Computed values

(1 1 0) MnPt₂Al surface (space group P4/mmm, #123), 8.0 Å thick film by HSE06 (remark: not the ground state) → DOS spin polarization near EF 0.79 %, maximum site-projected spin moment 4.540 μB
Fe3PtPd2 (space group Pmmm), (110) surface, 6.5 Å film by PBEsol (remark: doubtful) → DOS spin polarization near EF -58.27 %
Co₂PdNi (space group P3m1, #156), Cu_Pd defect (next to 3 Co and 9 Pd), x_Cu = 25% by r2SCAN → DOS spin polarization near EF -63.84 %, M_tot per cell 18.35 μB, maximum site-projected spin moment 2.053 μB